DFT results

With r2SCAN, we obtain for intermetallic Ni3Sn4 [R-3m] a hull distance of 12 meV/atom, an E_coh per atom of 4.02 eV/atom, a DOS at E_F of 0.35 per eV per atom, a bare linear specific-heat coefficient γ_b of 5.81 mJ/(mol K²), a theoretical density of 8.48 g/cc and a formation enthalpy with spin-orbit coupling of -0.164 eV/atom. In the lab, Ni3Sn4 (C2/m) shows a density of 8.65 g/cm³ (298 K). In the lab, Ni3Sn4 (phase not stated) shows a formation enthalpy of -168 kJ/mol (298 K, nominal composition Ni0.42Sn0.58, tin solution calorimetry).
Calculations on intermetallic Cr3Fe [Pm-3n] with r2SCAN yield a hull distance of 302 meV/atom, an E_coh per atom of 3.48 eV/atom, a DOS at E_F of 0.51 per eV per atom, a bare linear specific-heat coefficient γ_b of 4.84 mJ/(mol K²) and a theoretical density of 7.29 g/cc.
Calculations on Pa2Br8F [Immm] with r2SCAN+rVV10 yield a hull distance of 101 meV/atom, an E_coh per atom of 4.21 eV/atom, a DOS at E_F of 1.01 per eV per atom, a bare linear specific-heat coefficient γ_b of 26.3 mJ/(mol K²), a theoretical density of 4.48 g/cc and a formation enthalpy with spin-orbit coupling of -1.809 eV/atom.
With r2SCAN, we obtain for Ce3Ir2B2N3 [I4/mmm] a hull distance of 11 meV/atom, an E_coh per atom of 6.63 eV/atom, a DOS at E_F of 0.54 per eV per atom, a bare linear specific-heat coefficient γ_b of 12.7 mJ/(mol K²), a theoretical density of 10.04 g/cc and a formation enthalpy with spin-orbit coupling of -1.337 eV/atom.
Calculations on tantalum iron boride (Ta4FeB) [P4/mcc] with r2SCAN yield a hull distance of 86 meV/atom, an E_coh per atom of 7.37 eV/atom, a DOS at E_F of 0.49 per eV per atom, a bare linear specific-heat coefficient γ_b of 6.96 mJ/(mol K²), a theoretical density of 14.88 g/cc and a formation enthalpy with spin-orbit coupling of -0.266 eV/atom.
With r2SCAN, we obtain for V3GaCN [P-3m1] a hull distance of 54 meV/atom, an E_coh per atom of 5.67 eV/atom, a DOS at E_F of 0.51 per eV per atom, a bare linear specific-heat coefficient γ_b of 7.14 mJ/(mol K²) and a theoretical density of 6.32 g/cc.
Calculations on La2ScNiRh2Sn3 [Amm2] with r2SCAN yield a hull distance of 71 meV/atom, an E_coh per atom of 4.92 eV/atom, a DOS at E_F of 0.58 per eV per atom, a bare linear specific-heat coefficient γ_b of 12.42 mJ/(mol K²), a theoretical density of 8.15 g/cc and a formation enthalpy with spin-orbit coupling of -0.790 eV/atom.
Calculations on intermetallic LaMgCu4Al2 [R-3m] with r2SCAN yield a hull distance of 96 meV/atom, an E_coh per atom of 3.78 eV/atom, a DOS at E_F of 0.67 per eV per atom, a bare linear specific-heat coefficient γ_b of 12.64 mJ/(mol K²) and a theoretical density of 5.68 g/cc.
Calculations on intermetallic RuPdPt6 [P4/mmm] with r2SCAN yield a hull distance of 7 meV/atom, an E_coh per atom of 5.58 eV/atom, a DOS at E_F of 1.40 per eV per atom, a bare linear specific-heat coefficient γ_b of 26.48 mJ/(mol K²), a theoretical density of 18.95 g/cc and a formation enthalpy with spin-orbit coupling of -0.016 eV/atom.
Calculations on Ba2Sr2Sn15 [R-3m] with r2SCAN yield a hull distance of 160 meV/atom, an E_coh per atom of 3.23 eV/atom, a DOS at E_F of 0.56 per eV per atom, a bare linear specific-heat coefficient γ_b of 24.9 mJ/(mol K²), a theoretical density of 6.26 g/cc and a formation enthalpy with spin-orbit coupling of -0.250 eV/atom.
With r2SCAN, we obtain for intermetallic Y5Rh2Sn [I4/mcm] a hull distance of 33 meV/atom, an E_coh per atom of 5.09 eV/atom, a DOS at E_F of 0.91 per eV per atom, a bare linear specific-heat coefficient γ_b of 17.28 mJ/(mol K²), a theoretical density of 6.29 g/cc and a formation enthalpy with spin-orbit coupling of -0.746 eV/atom.
Calculations on NbFeB [Pnma] with r2SCAN yield a hull distance of 55 meV/atom, an E_coh per atom of 6.28 eV/atom, a DOS at E_F of 0.27 per eV per atom, a bare linear specific-heat coefficient γ_b of 1.92 mJ/(mol K²) and a theoretical density of 7.84 g/cc.